Within r²SCAN, a (01-12)-oriented surface of alarsite (AlAsO4) (O-terminated, with O beneath, from the bulk band edges) is found to have a CBM depth below vacuum of 3.49 eV.
Within r2SCAN+D3(BJ), Ca2MgO3 (1 0 0) (Immm) (film 9.7 angstroms in thickness) is found to have a CBM depth below vacuum of 1.41 eV.
A nanosheet of RhBr3 (C2/m) (4 layers thick) was studied in TASK, where its CBM depth below vacuum equals 4.57 eV.
The (010) surface of AgBi2O3F (P21/m) (8.9 Å film) was studied in HSE06, where its CBM depth below vacuum equals 2.73 eV.